Simulation summary

tetragonal HgCdTe2 (001) [zincblende (100)] with an antiperovskite Ti3InN (100) overlayer / r2SCAN+rVV10 / shortest interfacial contact distance: 2.67 Å / dipole-induced potential shift at the interface: -0.70 eV
C5H11NO [P21/c] / r2SCAN+rVV10 / electric field gradient V_zz at O: -13.5 ×10²¹ V/m² / O-site field-gradient asymmetry parameter: 0.52 / magnitude of C_Q(O): 8.38 MHz / highest ν_NQR(O): 2.40 MHz / electric field gradient V_zz at N: -5.85 ×10²¹ V/m² / N-site field-gradient asymmetry parameter: 0.35
a-Si0.4286N0.5714, point defect Zr_Si, mean over sites / HSE06 (remark: this method failed its lab check in oxides; a learned potential made the glass) / (1-/0) acceptor level above the valence band: 3.28 eV / (1-/0) acceptor level below the conduction band: 0.93 eV
TlZn2PuCl8 [R-3] / r2SCAN+U / electric field gradient V_zz at Tl: 4.02 ×10²¹ V/m² / Tl-site field-gradient asymmetry parameter: 0.05 / electric field gradient V_zz at Zn: -4.81 ×10²¹ V/m² / Zn-site field-gradient asymmetry parameter: 0.04 / magnitude of C_Q(Zn): 14.2 MHz / highest ν_NQR(Zn): 4.25 MHz
Sr6ZnN [C2/m] / r2SCAN+rVV10 / ρ × λ (worst axis): 56.2 ×10⁻¹⁶ Ω m² / degree of spin polarization of the current: 0.0 %
MnRhPdAl [I-4m2] / r²SCAN / shear modulus μ: 75.9 GPa / elastic modulus (E): 199 GPa / Poisson's ratio: 0.31 / crystal density: 8.63 g/cm³ / hydrostatic bulk modulus: 178 GPa / universal anisotropy: 1.1
YNiO3 [Pnma] / r²SCAN / magnetization: 0.22 T
HfFeC [P-62m] / r²SCAN / mean Hf Bader volume: 11.4 Å^3 / mean Fe Bader volume: 11.0 Å^3 / mean C Bader volume: 11.2 Å^3
RbLiSnTe2 [C2/m] / r2SCAN+rVV10 / formation energy relative to the convex hull: 27 meV per atom / cohesive energy E_c: 3.04 eV per atom / crystal density: 4.54 g/cm³ / E_form (SOC): -0.848 eV per atom
CaP2O6 (calcium metaphosphate) [Cc], point defect S_O, site 4a at 0.32 0.4 0.37 / r2SCAN with HSE06 band edges (remark: further charges may be stable) / number of unpaired spins in charge state +2: 0.00 / number of unpaired spins in charge state +1: 1 / number of unpaired spins in charge state 0: 0.00
a-La2O3–TiO2–ZrO2–SiO2 (42.9 mol% La2O3, 35.7 mol% TiO2, 14.3 mol% ZrO2, 7.1 mol% SiO2) / r2SCAN+rVV10 (remark: a learned potential made the glass; this method failed its lab check; its conductivities tend to be low) / AF thermal conductivity at 100 K: 0.410 W m⁻¹ K⁻¹ / AF thermal conductivity at 150 K: 0.550 W m⁻¹ K⁻¹ / AF thermal conductivity at 200 K: 0.649 W m⁻¹ K⁻¹ / AF thermal conductivity at 250 K: 0.717 W m⁻¹ K⁻¹ / AF thermal conductivity at 400 K: 0.822 W m⁻¹ K⁻¹ / AF thermal conductivity at 500 K: 0.853 W m⁻¹ K⁻¹
Ba2AgGa4Si3 [P-4m2] / r²SCAN / occupation n_4p per Ga atom: 2.3 / occupied Ga 4p band centre relative to E_F: -3.70 eV / occupation n_3p per Si atom: 3.0 / occupied Si 3p band centre relative to E_F: -3.49 eV
a-Ga30Ge37Te33 (at.%) / r2SCAN with HSE06's shift (remark: a learned potential made the glass) / index of refraction (n) for 1550 nm light: 4.260
YNiAl [P-62m] / r²SCAN / plasma frequency: 4.1 eV / v_F,rms: 0.39 ×10⁶ m/s / ħω_ln: 15 meV / Allen–Dynes root-mean-square phonon frequency ω_2: 19 meV / product λ⟨ω²⟩ of electron-phonon coupling strength and mean-square phonon energy: 190 meV² / λ-weighted median phonon energy: 16 meV
Ba2Pd5Si4 [Fmmm] / r²SCAN / electronic density of states at the Fermi level N(E_F): 0.42 per eV per atom
BaTiCuAs2 [I-4m2], dilute In impurity / r²SCAN (remark: it replaces Ti; with a chemical potential of -1.73 eV for the replaced atom) / heat of solution with respect to the pure elemental solute: -0.08 eV
CsTlPbBi2 [I-4m2] / r2SCAN+rVV10 / ρ × λ (worst axis): 69.5 ×10⁻¹⁶ Ω m²
CaPtSb [Pnma] / r²SCAN / volume: 22.3 Å3/atom
CaCu2F6 [I4/mmm] / r2SCAN shifted to the HSE06 gap / ordinary refractive index at 589 nm: 1.59 / real part of the refractive index for E ∥ c at 589 nm: 1.60
Co2CuGe3 [P21] / r²SCAN / crystal density: 8.52 g/cm³ / energy relative to the most stable decomposition products: 192 meV per atom / cohesive energy E_c: 4.04 eV per atom / DOS at the Fermi level: 0.17 per eV per atom
ZnGa2GeN4 [I-42m], point defect Vac_Zn / r2SCAN with HSE06 band edges / (2-/1-) double acceptor level above the valence band: 1.55 eV / (2-/1-) double acceptor level below the conduction band: 1.44 eV
F-43m InAs(110) on C2/m As2Te3(201) / r2SCAN+rVV10 / interfacial work of separation: 0.29 J/m^2 / shortest interfacial contact distance: 3.03 Å / dipole-induced potential shift at the interface: 0.34 eV
FePd4Co4 [C2/m] / PBEsol+DMFT / maximum PM-phase persistent d-shell moment: 2.805 μB / maximum short-time (τ = 0) d-shell moment: 2.945 μB
RuTa3S6 [P6322] / r²SCAN / volume-specific absorption cross-section σ_abs/V of a small sphere in H₂O (400–700 nm): 11 μm²/μm³ / volume-specific absorption cross-section σ_abs/V of a small sphere in H₂O (700–1350 nm): 5.3 μm²/μm³
Na4Er3YSe8 [R-3m] / r2SCAN+rVV10 shifted to the HSE06 gap (remark: 4f levels left out) / calculated energy difference ΔE (absorption onset minus band gap): 0.99 eV / threshold energy for direct absorption of 10 per micrometer: 3.72 eV / optical absorption coefficient for vertical transitions at a wavelength of 589 nm: 0.00 per μm / ideal PCE at 0.5 μm absorber thickness (direct transitions only): 0.6 %
Tl3PuF7 [Cm] / r²SCAN / magnetization M: 0.36 μB/atom
Li4MnF7 [P-1] / r2SCAN+U shifted to the HSE06 gap / 589 nm refractive index along an indicatrix axis inclined at 28° to b: 1.43 / refractive index at 589 nm at 55° to the c axis: 1.48 / n (λ = 589 nm, E at 18° to a): 1.51
MoRh16Pt7 [Cm], (20-3) surface plane / r²SCAN / surface energy: 2.54 J/m^2
In2Ga3P5 [R3m] / PBEsol / volume: 22.2 Å3/atom
La5ZnGa2 [I4/mcm] / r²SCAN / ħω_p: 2.06 eV / root mean square (RMS) electron velocity on the Fermi surface: 2.34 ×10⁵ m/s / product of electrical resistivity ρ and carrier mean free path λ: 30.7 ×10⁻¹⁶ Ω m² / smallest principal plasma frequency: 1.58 eV / maximum plasma frequency: 2.25 eV / resistivity–mean free path product along the best axis: 26.2 ×10⁻¹⁶ Ω m²
BaCaFeF7 [P2/c], (010) surface plane, half a plane of F termination above 2 F / r2SCAN+U / magnetization integrated within the sphere around each topmost Fe atom: 4.00 μB
ScC (scandium monocarbide) [Pnma] / r²SCAN / shear modulus μ: 103 GPa / elastic modulus (E): 254 GPa / Poisson's ratio: 0.24 / crystal density: 3.81 g/cm³ / hydrostatic bulk modulus: 161 GPa / universal anisotropy: 0.12 [observed: ScC (Fm-3m): density = 3.59 g/cm³]